Ta₃SiGe₄ (space group P-43m) by vdW-DF -> cell volume V 206.1 Å³, number of atoms in the cell 8
Ca₂BaI₅Br (space group Cm) by DFT (PBEsol) -> cell volume V (Z = 2) 761.5 Å³, volume per atom 42.31 Å³
Sn₂Na₂S₃ (space group I2₁3) by r2SCAN meta-GGA -> cell volume V (28 atoms) 703.6 Å³
CsLi3TiS4 (space group R3m) by HSEsol -> cell volume V (hexagonal axes, 27 atoms) 705.0 Å³
VO₄ (space group C2/c) by r2SCAN+D3(BJ) -> cell volume V 456.4 Å³, number of atoms in the cell 40
WNi2Pt6 (space group C2/m) by r2SCAN meta-GGA -> cell volume V (18 atoms) 256.9 Å³
W₃O₅NH (space group P31m) by r2SCAN+U -> cell volume V (10 atoms) 116.7 Å³
OsIr₂Te₈ (space group P-1) by r2SCAN+rVV10 -> cell volume V 268.5 Å³, number of atoms in the cell 11
zinc-blende SnC (space group F-43m) by PET-OMat-S (machine-learned potential) -> cell volume V (Z = 4) 131.3 Å³, volume per atom 16.41 Å³
Mg4Rh2IrAu (space group C2/m) by r2SCAN meta-GGA -> cell volume V 242.5 Å³, number of atoms in the cell 16, volume per atom 15.16 Å³
BaSbCl (space group Cc) by DFT (PBE) -> cell volume V 456.8 Å³, number of atoms in the cell 12
NbZrBa₂O₆ (space group Fm-3m) by MACE-MPA-0 (machine-learned potential) -> cell volume V (Z = 4) 594.5 Å³
TiTa3Ir4 (space group P4/mmm) by r2SCAN meta-GGA -> cell volume V 124.6 Å³, number of formula units Z 1
PbIn₆Pt₂Ce (space group I4/mmm) by r2SCAN+rVV10 -> cell volume V 469.4 Å³, number of formula units Z 2
Al₂₈Cd₃CrSb₃₂ (space group P-43m) by r2SCAN+rVV10 -> cell volume V (Z = 1) 1891 Å³
Pb₂RbBr₅ (space group I4/mcm) by r2SCAN meta-GGA -> cell volume V (Z = 4) 1068 Å³, volume per atom 33.36 Å³